{"formula": "ordered SrRhGe₀.₅Si₀.₅", "sg": "P4mm, tetragonal", "xc": "r2SCAN+rVV10", "remark": "metallic, and in good metals electrons carry most of the heat", "electronic thermal conductivity at 300 K from the Wiedemann–Franz law (r2SCAN) [W/m-K]": 31, "B/G ratio": 1.26, "longitudinal sound velocity [km/s]": 3.87, "vt [km/s]": 2.40, "mean sound velocity vm [km/s]": 2.65, "ΘD [K]": 271, "minimal lattice thermal conductivity (k_min) [W/m-K]": 0.57}
{"formula": "CuGaSn", "sg": "F-43m", "xc": "DFT-r2SCAN", "remark": "metallic, and in good metals electrons carry most of the heat", "carrier thermal conductivity at 300 K according to the Wiedemann–Franz law [W/m-K]": 80, "B/G ratio": 3.20, "longitudinal sound velocity [km/s]": 3.93, "vt [km/s]": 1.85, "mean sound velocity vm [km/s]": 2.08, "ΘD [K]": 232, "minimal lattice thermal conductivity (k_min) [W/m-K]": 0.60}
{"formula": "TiNbAu", "sg": "P4/nmm, tetragonal", "xc": "DFT-r2SCAN", "remark": "metallic, and in good metals electrons carry most of the heat", "carrier thermal conductivity at 300 K according to the Wiedemann–Franz law [W/m-K]": 26, "B/G ratio": 3.00, "longitudinal sound velocity [km/s]": 4.61, "vt [km/s]": 2.21, "mean sound velocity vm [km/s]": 2.49, "ΘD [K]": 287, "minimal lattice thermal conductivity (k_min) [W/m-K]": 0.75}
{"formula": "Ni₃Pt", "sg": "I4/mmm, tetragonal", "xc": "DFT-r2SCAN", "remark": "metallic, and in good metals electrons carry most of the heat", "electronic thermal conductivity at 300 K from the Wiedemann–Franz law (PBEsol) [W/m-K]": 200, "B/G ratio": 2.41, "longitudinal sound velocity [km/s]": 5.17, "vt [km/s]": 2.67, "mean sound velocity vm [km/s]": 2.99, "ΘD [K]": 391, "minimal lattice thermal conductivity (k_min) [W/m-K]": 1.1}
{"formula": "Ca4PtGa3", "sg": "Pmm2", "xc": "DFT-r2SCAN", "remark": "metallic, and in good metals electrons carry most of the heat", "carrier thermal conductivity at 300 K according to the Wiedemann–Franz law [W/m-K]": 16, "B/G ratio": 1.96, "longitudinal sound velocity [km/s]": 3.98, "vt [km/s]": 2.19, "mean sound velocity vm [km/s]": 2.44, "ΘD [K]": 248, "minimal lattice thermal conductivity (k_min) [W/m-K]": 0.54}
{"formula": "ordered CaGa₀.₅Al₀.₅", "sg": "Cmcm, orthorhombic", "xc": "DFT-r2SCAN", "remark": "metallic, and in good metals electrons carry most of the heat", "carrier thermal conductivity at 300 K according to the Wiedemann–Franz law [W/m-K]": 21, "B/G ratio": 1.44, "longitudinal sound velocity [km/s]": 5.38, "vt [km/s]": 3.23, "mean sound velocity vm [km/s]": 3.57, "ΘD [K]": 366, "minimal lattice thermal conductivity (k_min) [W/m-K]": 0.78}
{"formula": "LaIr₂Ga₂", "sg": "I4/mmm, tetragonal", "xc": "DFT-r2SCAN", "remark": "metallic, and in good metals electrons carry most of the heat", "carrier thermal conductivity at 300 K according to the Wiedemann–Franz law [W/m-K]": 34, "B/G ratio": 2.11, "longitudinal sound velocity [km/s]": 4.22, "vt [km/s]": 2.27, "mean sound velocity vm [km/s]": 2.54, "ΘD [K]": 284, "minimal lattice thermal conductivity (k_min) [W/m-K]": 0.69}
{"formula": "Nb₃Au₂", "sg": "I4/mmm, tetragonal", "case": "at a temperature of 300 K", "xc": "DFT-r2SCAN", "remark": "metallic, and in good metals electrons carry most of the heat; the lattice part leaves out scattering by electrons, so may be too high", "carrier thermal conductivity at 300 K according to the Wiedemann–Franz law [W/m-K]": 26, "phonon thermal conductivity (κph) [W/m-K]": 6.1, "lattice contribution to thermal conductivity in the isotopically pure limit [W/m-K]": 6.1, "lattice thermal conductivity at a grain size of 100 nm [W/m-K]": 3.9, "phonon thermal diffusivity [mm²/s]": 2.7, "CV [MJ/(m³ K)]": 2.24, "anharmonic phonon linewidth as a percentage of phonon frequency (weighted by heat capacity)": 0.91}
{"formula": "LiPd", "sg": "P6̄m2, hexagonal", "xc": "DFT-r2SCAN", "remark": "metallic, and in good metals electrons carry most of the heat", "electronic thermal conductivity at 300 K from the Wiedemann–Franz law (PBEsol) [W/m-K]": 200, "B/G ratio": 2.47, "longitudinal sound velocity [km/s]": 4.44, "vt [km/s]": 2.28, "mean sound velocity vm [km/s]": 2.55, "ΘD [K]": 317, "minimal lattice thermal conductivity (k_min) [W/m-K]": 0.87}
{"formula": "NbGaSi", "sg": "Cmcm, orthorhombic", "xc": "DFT-r2SCAN", "remark": "metallic, and in good metals electrons carry most of the heat", "electronic thermal conductivity at 300 K from the Wiedemann–Franz law (PBEsol) [W/m-K]": 45, "B/G ratio": 1.41, "longitudinal sound velocity [km/s]": 6.73, "vt [km/s]": 4.06, "mean sound velocity vm [km/s]": 4.49, "ΘD [K]": 537, "minimal lattice thermal conductivity (k_min) [W/m-K]": 1.3}
{"formula": "Co2FeGa", "sg": "P4/mmm", "xc": "DFT-r2SCAN", "remark": "metallic, and in good metals electrons carry most of the heat", "electronic thermal conductivity at 300 K from the Wiedemann–Franz law (PBEsol) [W/m-K]": 67, "B/G ratio": 1.77, "longitudinal sound velocity [km/s]": 6.11, "vt [km/s]": 3.47, "mean sound velocity vm [km/s]": 3.86, "ΘD [K]": 507, "minimal lattice thermal conductivity (k_min) [W/m-K]": 1.4}
{"formula": "LaScPt₂Zn", "sg": "I4̄m2, tetragonal", "xc": "DFT-r2SCAN", "remark": "metallic, and in good metals electrons carry most of the heat", "carrier thermal conductivity at 300 K according to the Wiedemann–Franz law [W/m-K]": 15, "B/G ratio": 6.16, "longitudinal sound velocity [km/s]": 3.60, "vt [km/s]": 1.31, "mean sound velocity vm [km/s]": 1.49, "ΘD [K]": 162, "minimal lattice thermal conductivity (k_min) [W/m-K]": 0.46}
{"formula": "Zr₃Ir₂In₃", "sg": "P6̄2m, hexagonal", "xc": "DFT-r2SCAN", "remark": "metallic, and in good metals electrons carry most of the heat", "carrier thermal conductivity at 300 K according to the Wiedemann–Franz law [W/m-K]": 27, "B/G ratio": 2.18, "longitudinal sound velocity [km/s]": 4.61, "vt [km/s]": 2.46, "mean sound velocity vm [km/s]": 2.75, "ΘD [K]": 300, "minimal lattice thermal conductivity (k_min) [W/m-K]": 0.72}
{"formula": "Zr₂NbPd", "sg": "P4/mmm, tetragonal", "xc": "DFT-r2SCAN", "remark": "metallic, and in good metals electrons carry most of the heat", "carrier thermal conductivity at 300 K according to the Wiedemann–Franz law [W/m-K]": 26, "B/G ratio": 3.22, "longitudinal sound velocity [km/s]": 4.85, "vt [km/s]": 2.27, "mean sound velocity vm [km/s]": 2.56, "ΘD [K]": 284, "minimal lattice thermal conductivity (k_min) [W/m-K]": 0.73}
{"formula": "FeNi3", "sg": "C2/m", "xc": "DFT-r2SCAN", "remark": "metallic, and in good metals electrons carry most of the heat", "electronic thermal conductivity at 300 K from the Wiedemann–Franz law (PBEsol) [W/m-K]": 320, "B/G ratio": 2.28, "longitudinal sound velocity [km/s]": 6.05, "vt [km/s]": 3.18, "mean sound velocity vm [km/s]": 3.56, "ΘD [K]": 478, "minimal lattice thermal conductivity (k_min) [W/m-K]": 1.4, "experiment": "FeNi3 (phase not stated): Debye temperature = 400 K (calorimetric, approximate value, specific heat)"}
{"formula": "FeIr₄", "sg": "I4/m, tetragonal", "xc": "DFT-r2SCAN", "remark": "metallic, and in good metals electrons carry most of the heat", "electronic thermal conductivity at 300 K from the Wiedemann–Franz law (PBEsol) [W/m-K]": 26, "B/G ratio": 1.80, "longitudinal sound velocity [km/s]": 5.31, "vt [km/s]": 3.00, "mean sound velocity vm [km/s]": 3.33, "ΘD [K]": 413, "minimal lattice thermal conductivity (k_min) [W/m-K]": 1.1}